Simulation summary

crystal  space group  system  method  result
In$_{4}$As$_{3}$Bi  P$\bar{4}$3m  -  PBEsol  mean atomic volume 30.5 A^3/atom
CsKAsP$_{2}$  Fmmm  -  r2SCAN+rVV10  principal EFG component V$_{zz}$ at the Cs site 6.01 ×10²¹ V/m²; cesium electric field gradient (EFG) asymmetry parameter 0.66; magnitude of C$_{Q}$(Cs) 0.498 MHz; position of the highest-frequency peak in the cesium NQR spectrum 0.102 MHz; principal EFG component V$_{zz}$ at the K site 1.51 ×10²¹ V/m²; potassium electric field gradient (EFG) asymmetry parameter 0.51
Dy$_{2}$OS$_{2}$  P2$_{1}$/c  -  r²SCAN  ratio of bulk modulus to shear modulus 2.09; longitudinal sound velocity 4.83 km/s; transverse sound velocity 2.61 km/s; mean sound speed 2.91 km/s; Debye temperature (Θ$_{D}$) 324 K; minimal lattice thermal conductivity (k$_{min}$) 0.78 W/(m·K)
AuAlS$_{2}$  R$\bar{3}$m  -  PET-MAD-S 1.6 (machine-learned potential)  ΔH$_{f}$ -0.88 eV per atom
MgZn$_{4}$Te$_{5}$  R$\bar{3}$m  -  SevenNet-0 (machine-learned potential)  softest optical mode frequency at q = 0 (negative if unstable) -30.32 cm⁻¹
RbInI$_{4}$O$_{12}$  C2  (001) in-plane biaxial strain of -0.5%  HSE06  calculated band gap E$_{g}$ 4.55 eV
InSnMoO$_{6}$  P4$_{2}$nm  at a temperature of 300 K  r2SCAN+U  frequency below which phonons contribute 50% of κ$_{L}$ 75 cm⁻¹; frequency below which phonons contribute 90% of κ$_{L}$ 190 cm⁻¹
Co$_{2}$Zn$_{2}$Si  P$\bar{3}$m1  -  HSE06  DOS within ~0.2 eV of E$_{F}$ 0.355 states/eV per atom; VRH shear modulus G 61.48 GPa; aggregate Young's modulus Y (VRH) 162.8 GPa; elastic stiffness coefficient c$_{11}$ 255.8 GPa; elastic stiffness coefficient c$_{12}$ 151.8 GPa; elastic stiffness coefficient c$_{13}$ 82.56 GPa
ScZr2Ge2  P4/mbm  -  r²SCAN  magnetic moment at the Sc site 0.19 μB; magnetic moment at the Zr site 0.15 μB
Cu$_{2}$NpBr$_{6}$  P2$_{1}$/c  -  r2SCAN+U+rVV10  principal EFG component V$_{zz}$ at the Cu site 7.74 ×10²¹ V/m²; copper electric field gradient (EFG) asymmetry parameter 0.16; magnitude of C$_{Q}$(Cu) 41.1 MHz; position of the highest-frequency peak in the copper NQR spectrum 20.7 MHz
TaNbI$_{6}$Br$_{2}$  C2  +0.75% uniaxial strain parallel to [010]  MN12-SX  calculated minimum direct band gap 1.161 eV
Ag$_{4}$Al$_{3}$(11$\bar{2}$0) surface  R3m  slab thickness = 4.4 Å  r²SCAN  E$_{vac}$ − E$_{F}$ 4.39 eV